Computed values

GaB2N2P (P3m1) by PET-OMat-S (machine-learned potential) => unit-cell volume 59.27 Å³, number of atoms in the cell 6, volume per atom 9.879 Å³
tetragonal MgHfO3 (I4/mcm) by GGA-PBE => unit cell volume (20 atoms) 247.9 Å³, volume per atom 12.40 Å³
NiHfN2 (I41/amd) by GGA-PBEsol (remark: not the ground state; doubtful) => volume of the conventional unit cell (16 atoms) 162.1 Å³
orthorhombic CrIr2Zn (Cmmm) by HSE => volume of the conventional unit cell 105.5 Å³, number of formula units Z 2
post-perovskite CaIrO3 by MACE-MPA-0 (machine-learned potential) => unit cell volume 232.3 Å³, number of formula units Z 4
trigonal Na2Mg2Zr6Al2N3 (P-3m1) by r²SCAN => conventional cell volume (Z = 1) 287.7 Å³
orthorhombic Zr2AlSn3 (Amm2) by r²SCAN => cell volume V 261.5 Å³, number of atoms in the cell 12
monoclinic Li2Fe3RuO8 (C2/m) by r²SCAN+U => cell volume V (28 atoms) 287.6 Å³, volume per atom 10.27 Å³